CuHg2BSe4 in I-4, (001) surface, ending in Hg (out of CuHg) over 2 Se
functional: DFT (r2SCAN)
vacuum work function: 3.57 eV

NiSi in P4/mmm, (110) surface, 9.2 Å film
functional: DFT (LDA)
vacuum work function: 4.88 eV
expt.: NiSi (Pnma): work function = 4.84 eV